Formula	Symmetry	System	Functional	Remark	Result
Ba₈Sb₅Te	I-4	neutral Ba vacancy defect (Vac_Ba) (site 2 of 2), 28-atom simulation cell	hybrid DFT (HSE06)	-	density of states N(E) averaged over approximately EF ± 0.4 eV 0.685 states/eV per atom
Li₄P₂O₇	P-1	-	DFT (r2SCAN)	-	mean onsite force constant of the lithium atoms 79 N/m; mean onsite force constant of the phosphorus atoms 1045 N/m; mean onsite force constant of the oxygen atoms 364 N/m
BaHgCr₂O₈	R-3	-	DFT (r2SCAN)	-	electron density-of-states effective mass 9.7 m0; effective density of states at the conduction band edge at 300 K 7.5e+20 cm⁻³; energy separation to the next conduction band 0.29 eV; effective mass (holes) 4.7 m0; mh* (DOS) 13 m0; effective valence band density of states (300 K) 1.2e+21 cm⁻³
LaCrO₄(OH)	P2₁/c	-	DFT (r2SCAN)	-	K/G 2.85; P-wave velocity VP 5.01 km/s; shear wave velocity 2.45 km/s; Debye-averaged speed of sound 2.75 km/s; characteristic Debye temperature Θ 347 K; minimum lattice thermal conductivity 0.99 W/(m K)
Ti3O3N2	Cmcm	at 600 K	DFT (r2SCAN)	-	median heat-carrier MFP 21 nm; v_median of heat-carrying phonons 4.3 km/s; median relaxation time of heat-carrying phonons 3.7 ps
Gd₃Cu₃Sb₄	I-43d	at a temperature of 600 K	DFT (r2SCAN)	-	ω at 50% κph accumulation 36 cm^-1; ω at 90% κph accumulation 109 cm^-1
C₈H₁₄INO₂Si	P2₁	-	r²SCAN+rVV10	-	electron density-of-states effective mass 9.6 m0; effective density of states at the conduction band edge at 300 K 7.5e+20 cm⁻³; energy separation to the next conduction band 0.00 eV; effective mass (holes) 4.1 m0; mh* (DOS) 9.8 m0; effective valence band density of states (300 K) 7.8e+20 cm⁻³
Y3HfGa12	P4/mmm	-	DFT (r2SCAN)	-	Hf-site Vzz -9.15 ×10²¹ V/m²; EFG asymmetry (Hf) 0.00; magnitude of the Hf quadrupole coupling constant 746 MHz; Hf NQR frequency ν_NQR (highest line) 160 MHz
Co₂AgNi	P4/mmm	-	DFT-PBEsol	-	orbital magnetic moment μL of the most magnetic species 0.104 Bohr magnetons; Hill-averaged Poisson ratio 0.313; polycrystalline longitudinal elastic wave velocity vl 5.500 km/s; transverse sound velocity vt of the polycrystalline aggregate 2.870 km/s; θD from the mean sound velocity 417.9 K
TiCuGa	Imma	-	DFT (r2SCAN)	-	Ti 3d contribution to N(EF) in states per eV per Ti atom 0.89; Cu 3d contribution to N(EF) in states per eV per Cu atom 0.13; Ga 4s contribution to N(EF) in states per eV per Ga atom 0.033; Ga 4p contribution to N(EF) in states per eV per Ga atom 0.23
FePt2	C2/m	-	DFT (r2SCAN)	-	Fe spin moment magnitude (with SOC) 3.31 Bohr magnetons; total spin magnetic moment with spin-orbit coupling 3.87 μB per formula unit
ErCoZn	Imma	-	r²SCAN+SOC	-	density of states N(E) averaged over approximately EF ± 0.2 eV 0.797 states/eV per atom; maximum local spin moment 2.710 Bohr magnetons; largest magnitude of the atomic orbital moment μL 0.970 Bohr magnetons
Sr₂MnAs₂	Cmc2₁	-	r²SCAN+rVV10	-	Mn-site Vzz -2.65 ×10²¹ V/m²; EFG asymmetry (Mn) 0.61; magnitude of the Mn quadrupole coupling constant 21.2 MHz; Mn NQR frequency ν_NQR (highest line) 5.97 MHz
Li₃Ni₂PdO₆	C2/m	-	r²SCAN+U	-	largest spin magnetic moment in an atom-centered sphere 1.46 Bohr magnetons
MnFe₄IrGa₂	Pmm2	-	DFT (r2SCAN)	-	E_f -0.2 eV/atom
Hf₂MnRu	P4/mmm	-	DFT (r2SCAN)	-	Hf-site Vzz -11.3 ×10²¹ V/m²; EFG asymmetry (Hf) 0.53; magnitude of the Hf quadrupole coupling constant 921 MHz; Hf NQR frequency ν_NQR (highest line) 192 MHz; Mn-site Vzz 0.64 ×10²¹ V/m²; EFG asymmetry (Mn) 0.00
PtCu₆Ga	Fm-3m	(111)-oriented surface	RPBE	-	RPBE-calculated hydrogen adsorption energy ΔE_H* -0.22 eV
Pt₂CuAl	Cmmm	-	DFT (r2SCAN)	-	V/N 14 Å³ per atom
orthorhombic Si₂N₂O	-	Fe diffusing interstitially, +2 charge state, unpaired electrons: 4	RPA+ on r²SCAN's orbitals	this method missed its lab check	diffusion barrier along [0 0 1] 0.74 eV
Mg2C	Fm-3m	+1.5% biaxial strain in the (110) plane	DFT-PBEsol	doubtful	εs 18
AlBN₂	P-4m2	P = 2.5 GPa	DD-RSH-CAM	-	calculated electronic band gap 5.3 eV
BaMgIrGa₂	P4/mmm	-	DFT (r2SCAN)	-	unscreened plasma frequency 2.66 eV; RMS Fermi velocity 3.75 ×10⁵ m/s; ρ0 × λ 28.4 ×10⁻¹⁶ Ω m²; lowest plasma frequency ωp 2.52 eV; largest intraband plasma frequency 2.73 eV; ρλ along the most favorable axis 27.2 ×10⁻¹⁶ Ω m²
RhPdBi₂	P-3m1	-	DFT (r2SCAN)	-	Im ε_inter at ħω = 0.5 eV 55; Im ε_inter at ħω = 0.75 eV 53; Im ε_inter at ħω = 1 eV 50; Im ε_inter at ħω = 1.25 eV 33; Im ε_inter at ħω = 1.5 eV 20; Im ε_inter at ħω = 2 eV 16
ErPdGa	Pnma	-	DFT (r2SCAN)	-	D(EF) 0.52 per eV per atom